Simulation summary

Formula, Space group, Functional, Magnetic moment [μB per formula unit]
MoFeSi, Pnma, r2SCAN, 0.00